Calculated properties

crystal  space group  functional  result
Pb2ZrTiO6  P4/mmm  DFT-PBEsol  unit-cell volume 130.5 Å³; number of atoms in the cell 10; volume per atom 13.05 Å³
CaLaZn2Si2  P-3m1, #164  DFT-r2SCAN  volume of the conventional unit cell (Z = 1) 131.1 Å³
Mg7ZnGe4  P-43m, #215  DFT-r2SCAN  unit cell volume 251.7 Å³; number of formula units Z 1
Hf4CN3  Pm-3m, #221  DFT-PBEsol  unit cell volume 92.87 Å³; number of atoms in the cell 8